Simulation summary

Ca2La2Ir (space group P4/mmm) was studied in r2SCAN, where its hull distance equals 33 meV atom⁻¹, its energy of cohesion equals 4.21 eV per atom, its DOS(EF) equals 0.74 per eV per atom, its unrenormalized Sommerfeld coefficient γ0 equals 8.70 mJ/(mol K²), its theoretical density equals 4.93 g/cm³ and its formation energy with SOC equals -0.359 eV per atom. B2 RhHf was studied in r2SCAN, where its CV at 50 K equals 27.4 J/(mol K), its CV at 100 K equals 41.8 J/(mol K), its CV at 200 K equals 47.6 J/(mol K), its CV at 298 K equals 48.8 J/(mol K), its CV at 600 K equals 49.6 J/(mol K) and its CV at 1000 K equals 49.8 J/(mol K). Within r2SCAN, SnZn4La2Ge3 (space group No. 115) is found to have a hull distance of 65 meV atom⁻¹, an energy of cohesion of 3.33 eV per atom, a DOS(EF) of 0.31 per eV per atom, an unrenormalized Sommerfeld coefficient γ0 of 7.3 mJ/(mol K²), a theoretical density of 7.00 g/cm³ and a formation energy with SOC of -0.467 eV per atom. Within r²SCAN+rVV10, In2CuAgSe4 (space group No. 121) is found to have a hull distance of 6 meV atom⁻¹, an energy of cohesion of 3.44 eV per atom, a DOS(EF) of 0.003 per eV per atom, an unrenormalized Sommerfeld coefficient γ0 of 0.056 mJ/(mol K²) and a theoretical density of 5.77 g/cm³. CuC2N3 (space group No. 63) was studied in r²SCAN+rVV10, where its S_vib at 50 K equals 19.8 J/(mol K), its S_vib at 100 K equals 47.4 J/(mol K), its S_vib at 200 K equals 93.0 J/(mol K), its S_vib at 298 K equals 129.0 J/(mol K), its S_vib at 600 K equals 206.4 J/(mol K) and its S_vib at 1000 K equals 271.2 J/(mol K). Within PBEsol+DMFT, the Ru2WSi (110) surface (space group No. 123) (4.0 Å film) is found to have a Sommerfeld parameter γ of 11.748 mJ/(mol K²). Within PBEsol+DMFT, Ag5Co6Nb (space group No. 65) is found to have a Sommerfeld parameter γ of 216.5 mJ/(mol K²). Ca3P (space group No. 11) was studied in r²SCAN+rVV10, where its hull distance equals 96 meV atom⁻¹, its energy of cohesion equals 3.31 eV per atom, its DOS(EF) equals 0.31 per eV per atom, its unrenormalized Sommerfeld coefficient γ0 equals 2.92 mJ/(mol K²) and its theoretical density equals 1.92 g/cm³. Within r2SCAN, Rb2GaI6O18 (space group No. 148) is found to have a hull distance of 17 meV atom⁻¹, an energy of cohesion of 3.02 eV per atom, a DOS(EF) of 0.30 per eV per atom, an unrenormalized Sommerfeld coefficient γ0 of 19.2 mJ/(mol K²), a theoretical density of 5.01 g/cm³ and a formation energy with SOC of -0.670 eV per atom. LiSb2F7 (space group No. 62) was studied in r²SCAN+rVV10, where its S_vib at 50 K equals 31 J/(mol K), its S_vib at 100 K equals 88 J/(mol K), its S_vib at 200 K equals 191 J/(mol K), its S_vib at 298 K equals 271 J/(mol K), its S_vib at 600 K equals 430 J/(mol K) and its S_vib at 1000 K equals 554 J/(mol K). Within r2SCAN, GaMoHf2 (space group No. 123) is found to have a hull distance of 21 meV atom⁻¹, an energy of cohesion of 5.67 eV per atom, a DOS(EF) of 0.52 per eV per atom, an unrenormalized Sommerfeld coefficient γ0 of 4.88 mJ/(mol K²), a theoretical density of 11.86 g/cm³ and a formation energy with SOC of -0.377 eV per atom. PtNi2Te6 (space group No. 148) was studied in r2SCAN, where its average linear thermal expansion coefficient at 300 K equals 10.61 ppm/°C, its Grüneisen γ(300 K) equals 0.633, its isobaric heat capacity at 300 K equals 220.68 J/(mol K) and its entropy (298.15 K) equals 362.25 J/(mol K). Sn3AsTe2 (space group No. 15) was studied in r²SCAN+rVV10, where its hull distance equals 43 meV atom⁻¹, its energy of cohesion equals 3.26 eV per atom, its DOS(EF) equals 0.47 per eV per atom, its unrenormalized Sommerfeld coefficient γ0 equals 6.60 mJ/(mol K²), its theoretical density equals 6.63 g/cm³ and its formation energy with SOC equals -0.169 eV per atom. Within PET-OMAD-S (machine-learned potential), Bi-I is found to have a lowest optical phonon frequency at Γ (imaginary shown as negative) of 64.16 cm⁻¹, an average linear thermal expansion coefficient at 300 K of 10.84 ppm/°C, a Grüneisen γ(300 K) of 0.913, an isobaric heat capacity at 300 K of 24.89 J/(mol K) and an entropy (298.15 K) of 54.98 J/(mol K). In experiments on Bi (R-3m), the linear thermal expansion coefficient is 13.4 10⁻⁶/K (α-As type), the Grüneisen parameter is 1.11 (298 K), the heat capacity is 25.52 J/(mol K) (α-As type, 298 K) and the standard entropy is 57 J/(mol K) (298 K). Within PBEsol+DMFT, AlCo4Ni3 (space group No. 123) (on the lattice of Ti3Co4Al) is found to have a Sommerfeld parameter γ of 286.08 mJ/(mol K²). Mn3CrHf2 (space group No. 166) was studied in r2SCAN, where its hull distance equals 0.0 meV atom⁻¹, its energy of cohesion equals 4.46 eV per atom, its DOS(EF) equals 0.58 per eV per atom, its unrenormalized Sommerfeld coefficient γ0 equals 8.22 mJ/(mol K²), its theoretical density equals 10.23 g/cm³ and its formation energy with SOC equals -0.149 eV per atom. PtFe3Ti4 (space group No. 123) was studied in r2SCAN, where its hull distance equals 21 meV atom⁻¹, its energy of cohesion equals 5.23 eV per atom, its DOS(EF) equals 0.55 per eV per atom, its unrenormalized Sommerfeld coefficient γ0 equals 10.48 mJ/(mol K²), its theoretical density equals 8.18 g/cm³ and its formation energy with SOC equals -0.429 eV per atom. HoSb (space group Fm-3m) was studied in r²SCAN+rVV10 (remark: 4f levels left out), where its hull distance equals 0.0 meV atom⁻¹, its DOS(EF) equals 0.11 per eV per atom, its unrenormalized Sommerfeld coefficient γ0 equals 0.54 mJ/(mol K²), its theoretical density equals 8.26 g/cm³ and its formation energy with SOC equals -1.370 eV per atom. Within r2SCAN, Co0.81Sc0.12B0.07 amorphous alloy (remark: a learned potential made the glass) is found to have a S_vib at T = 300 K of 3.51 k_B per atom and a zero-point vibrational energy of 38.7 meV atom⁻¹. Hf2Fe3Sn (space group P63/mmc) was studied in PBEsol+DMFT, where its Sommerfeld parameter γ equals 81.00 mJ/(mol K²). CaSr2O3 (space group No. 70) was studied in r2SCAN, where its CV at 50 K equals 21.6 J/(mol K), its CV at 100 K equals 66.6 J/(mol K), its CV at 200 K equals 115.2 J/(mol K), its CV at 298 K equals 132.0 J/(mol K), its CV at 600 K equals 144.6 J/(mol K) and its CV at 1000 K equals 147.6 J/(mol K). Within r²SCAN+rVV10, a-Al0.61Si0.39O1.7 (remark: a learned potential made the glass) is found to have a S_vib at T = 300 K of 1.64 k_B per atom and a zero-point vibrational energy of 96.7 meV atom⁻¹. SnNp3K3Se8 (space group No. 166) was studied in r²SCAN+rVV10, where its hull distance equals 25 meV atom⁻¹, its energy of cohesion equals 4.35 eV per atom, its DOS(EF) equals 0.31 per eV per atom, its unrenormalized Sommerfeld coefficient γ0 equals 11.1 mJ/(mol K²), its theoretical density equals 5.59 g/cm³ and its formation energy with SOC equals -1.478 eV per atom. Within r2SCAN, Ti7TaC8 (space group Fm-3m) is found to have a mass-specific heat capacity at 300 K of 0.459 J/g·K and an electronic heat capacity of 2 J/(mol K). Pd3Nb2Se8 (space group No. 55) was studied in r2SCAN, where its S_vib at 50 K equals 49 J/(mol K), its S_vib at 100 K equals 151 J/(mol K), its S_vib at 200 K equals 322 J/(mol K), its S_vib at 298 K equals 439 J/(mol K), its S_vib at 600 K equals 659 J/(mol K) and its S_vib at 1000 K equals 823 J/(mol K). Within r²SCAN+rVV10, ScCu2Te3 (space group No. 11) is found to have a hull distance of 32 meV atom⁻¹, an energy of cohesion of 3.94 eV per atom, a DOS(EF) of 0.34 per eV per atom, an unrenormalized Sommerfeld coefficient γ0 of 4.86 mJ/(mol K²), a theoretical density of 6.05 g/cm³ and a formation energy with SOC of -0.611 eV per atom. Al2AgNi (space group No. 160) was studied in PBEsol+DMFT, where its Sommerfeld parameter γ equals 4.320 mJ/(mol K²). Within r2SCAN, Fe4TiHf3 (space group No. 123) is found to have a hull distance of 72 meV atom⁻¹, an energy of cohesion of 5.43 eV per atom, a DOS(EF) of 0.23 per eV per atom, an unrenormalized Sommerfeld coefficient γ0 of 4.24 mJ/(mol K²), a theoretical density of 11.37 g/cm³ and a formation energy with SOC of -0.140 eV per atom. Li12Na3CsGe4O16 (space group No. 87) was studied in r2SCAN, where its CV at 50 K equals 97 J/(mol K), its CV at 100 K equals 270 J/(mol K), its CV at 200 K equals 529 J/(mol K), its CV at 298 K equals 673 J/(mol K), its CV at 600 K equals 828 J/(mol K) and its CV at 1000 K equals 871 J/(mol K). Within r2SCAN, WRuIr6 (space group P4/mmm) is found to have a hull distance of 54 meV atom⁻¹, an energy of cohesion of 7.28 eV per atom, a DOS(EF) of 0.82 per eV per atom, an unrenormalized Sommerfeld coefficient γ0 of 15.52 mJ/(mol K²), a theoretical density of 20.93 g/cm³ and a formation energy with SOC of -0.151 eV per atom. Within r2SCAN, PtMg2Ca (space group No. 62) is found to have a hull distance of 0.0 meV atom⁻¹, an energy of cohesion of 3.48 eV per atom, a DOS(EF) of 0.52 per eV per atom, an unrenormalized Sommerfeld coefficient γ0 of 4.96 mJ/(mol K²), a theoretical density of 5.29 g/cm³ and a formation energy with SOC of -0.665 eV per atom. Zn2Li3SbO6 (space group No. 12) was studied in r2SCAN, where its CV at 50 K equals 28 J/(mol K), its CV at 100 K equals 90 J/(mol K), its CV at 200 K equals 188 J/(mol K), its CV at 298 K equals 236 J/(mol K), its CV at 600 K equals 281 J/(mol K) and its CV at 1000 K equals 293 J/(mol K).